With PBEsol, we obtain for the point defect V_S^{0} (site 4 of 7) in a sheet of ordered HfS1.75Se0.25 (supercell size: 36 atoms) a thickness between the outermost atoms of 3.133 Å, an average outward breathing displacement of the defect's nearest neighbours of 0.361 Å and a maximum host-atom displacement of 0.379 Å.